{"formula": "orthorhombic CO₄Sr₂", "sg": "Amm2", "xc": "LDA", "atomic volume [Å3/atom]": 14}
{"formula": "tetragonal BaGe₄", "sg": "I4/mmm", "xc": "r2SCAN", "width of the energy window where the principal components of Re ε differ in sign [eV]": 0.00, "C*": 1, "L* value": 79, "colour coordinate a*": 0.00, "CIELAB yellow-blue coordinate b*": -1, "minimum plasma frequency over polarization directions [eV]": 3.98}
{"formula": "monoclinic C₅Ca₃Li₄O₁₅", "sg": "C2", "xc": "r2SCAN", "magnetization M [μ_B/atom]": 0.0}
{"formula": "ordered W₀.₅Mo₀.₅Te₂", "case": "free-standing 2D crystal", "xc": "PW91", "harmonic mean of the directional hole effective masses [m0]": 0.537}